compound & space group & method & result & experiment \\
\hline
triclinic C2H9FeNO7P2 & P-1 & r2SCAN+U+rVV10 & shear modulus 20.0 GPa; Young's modulus 51.3 GPa; Poisson ratio 0.28; density 2.34 g/cm³; hydrostatic bulk modulus 33.7 GPa; universal anisotropy index 2.6 & - \\
Zr2Pd on SiGe(110) & - & r2SCAN & interface energy -0.14 J/m² & - \\
tetragonal cupric oxide & P4_2/mmc & r2SCAN & energy of formation -0.76 eV/atom & CuO (monoclinic, C2/c): formation enthalpy = -156 kJ/mol \\
orthorhombic Ba6 Ni3 O10 & Immm & r2SCAN & density 6.32 g/cm³; energy above competing phases 15 meV/atom; cohesive energy 5.11 eV/atom; states at Fermi level 0.24 per eV per atom & - \\
cubic GaAs (100) with a tetragonal AgLaOS (001) overlayer & - & r2SCAN+rVV10 & work of separation 1.63 J/m²; shortest distance across 2.30 Å; interface dipole -0.175 eV & - \\
Pnma LaYO3(110) on 6H SiC(0001)A, fit 2 & - & r2SCAN+rVV10 & work of separation 2.95 J/m²; shortest distance across 1.66 Å; interface dipole -2.09 eV & - \\
hexagonal Cu4 La1 Ni1 & P-6m2 & r2SCAN & volume 15.1 Å³/atom & - \\
rhombohedral Ge5 Te6 & R-3m & vdW-DF-cx & volume 26.6 Å³/atom & - \\
monoclinic Al2 Cu2 S3 Te1 & C2 & r2SCAN & field gradient Vzz (Cu) 1.68 ×10²¹ V/m²; field gradient's asymmetry (Cu) 0.33; quadrupole coupling size (Cu) 8.91 MHz; highest NQR line (Cu) 4.54 MHz; field gradient Vzz (Al) 0.37 ×10²¹ V/m²; field gradient's asymmetry (Al) 0.79 & - \\
hexagonal Ga1 Mn2 N1 & P6_3/mmc & r2SCAN & field gradient Vzz (Mn) -0.81 ×10²¹ V/m²; field gradient's asymmetry (Mn) 0.86; quadrupole coupling size (Mn) 6.44 MHz; highest NQR line (Mn) 1.74 MHz; field gradient Vzz (Ga) -11.4 ×10²¹ V/m²; field gradient's asymmetry (Ga) 0.24 & - \\
tetragonal Au4 Mg3 Mn1 & P4/mmm & r2SCAN & colour CIELAB (L*) 92; colour CIELAB (a*) 0.00; colour CIELAB (b*) 4; colour CIELAB (C*) 4 & - \\
orthorhombic Ge2 Ir1 Pt1 & Pmn2_1 & r2SCAN & unscreened plasma energy of free electrons 3.84 eV; least unscreened plasma energy over polarisations 2.64 eV; lowest plasmon 20.56 eV; sunlight absorbed by an opaque piece 52 %; daylight through a 10 nm film 23 %; width of hyperbolic range 0.17 eV & - \\